Computed values

## LuIrC (P4/mmm)
r2SCAN+rVV10 results
net magnetization: 0.00 μB per atom

## KHg5Br11 (C2/m)
r2SCAN+D3 results
net magnetization: 0.00 μB per atom

## Pb2InIBr4 (I4/mcm)
r2SCAN+rVV10 results
net magnetization: 0.00 μB per atom

## Li3Ga2H8(BH4) (P2/c)
r²SCAN results
net magnetization: 0.00 μB per atom

## Sr3Pb5TeBr14 (P21/m)
HSE06+D3 results
net magnetization: 0.00 μB per atom

## KZnSb (P63/mmc)
GGA-PBE results
net magnetization: 0.00 μB per atom

## BiOBr2 (I4/mmm)
r2SCAN+rVV10 results
net magnetization: 0.00 μB per atom

## BaRh2Ge2 (I4/mmm)
r²SCAN results
net magnetization: 0.00 μB per atom

## C6Cl2F4 (C2/m)
r2SCAN+rVV10 results
net magnetization: 0.00 μB per atom

## RbRuIO6 (Imma)
r²SCAN results
net magnetization: 0.00 μB per atom

## Nb3PdH3 (P4/mmm)
GGA-PBE results
net magnetization: 0.00 μB per atom

## CsLiMoP2 (I-4m2)
r²SCAN results
net magnetization: 0.00 μB per atom

## VMn2Co3As3 (Amm2)
r²SCAN results
net magnetization: 0.00 μB per atom

## HfTiVN3 (C2)
RPBE results
net magnetization: 0.22 μB per atom

## NdPt3BeB (P-6m2)
r2SCAN+rVV10 results
remark: 4f moments left out
net magnetization: 0.00 μB per atom

## TiAl2Si (I-4m2)
r²SCAN results
net magnetization: 0.00 μB per atom

## ScMo2GaB4 (P-6m2)
r²SCAN results
net magnetization: 0.00 μB per atom

## Cd2P3Cl (C2/c)
HSE results
net magnetization: 0.00 μB per atom

## Mn2Fe2Ir4B (P4/mmm)
r²SCAN results
net magnetization: 0.00 μB per atom

## rhodium ditelluride (Pnma)
r²SCAN results
net magnetization: 0.00 μB per atom

## lithium iodide (Fm-3m)
r2SCAN+rVV10 results
net magnetization: 0.00 μB per atom

## Th2RhSi3 (Imm2)
r²SCAN results
net magnetization: 0.00 μB per atom

## NaNiF4 (Cmc21)
HSE results
net magnetization: 0.17 μB per atom

## AuAlS2 (I-42d)
r²SCAN results
net magnetization: 0.00 μB per atom

## LaLu5Ru2Rh2 (P4mm)
r²SCAN results
remark: the magnetic order is undecided
net magnetization: 0.04 μB per atom

## Cs2SeO3 (Pnma)
r²SCAN results
net magnetization: 0.00 μB per atom

## Rb2Al2As2O7 (P-3m1)
r²SCAN results
net magnetization: 0.00 μB per atom

## SrMg2Br6 (R-3)
HSE06+D3 results
net magnetization: 0.00 μB per atom

## Li2Mg2Se3 (R-3m)
HSE06+D3 results
net magnetization: 0.00 μB per atom

## Ti7AlH2 (Fm-3m)
r²SCAN results
net magnetization: 0.00 μB per atom

## Mg2AuIn2 (Cmmm)
GGA-PBE results
net magnetization: 0.00 μB per atom

## CaBe3O4 (P-62c)
r²SCAN results
net magnetization: 0.00 μB per atom